Crystal & Symmetry & Functional & Enthalpy of formation [eV per atom] & lab value \\
\hline
zirconium dioxide & P2$_1$/m & r²SCAN+rVV10 & -3.8 & ZrO2 (baddeleyite, P21/c): formation enthalpy -258.2 kcal/mol \\